{"formula": "In2Al2PAs3", "sg": "No. 38", "xc": "MACE-MPA-0 (machine-learned potential)", "unit cell volume [Å³]": 408.6, "number of formula units Z": 2}